First-principles data

According to r²SCAN, MgAl₂S₄ (magnesium thioaluminate) [No. 62] has a highest phonon frequency of 540 cm-1, a highest longitudinal phonon frequency at gamma of 540 cm-1, a mean phonon frequency of 269 cm-1, a Debye temperature of the mean phonon frequency of 516 K, a widest phonon gap of 0 cm-1 and a zero point energy of 50.0 meV/atom.
According to DSH, RbClF [No. 139] has a computed band gap of 7.59 eV.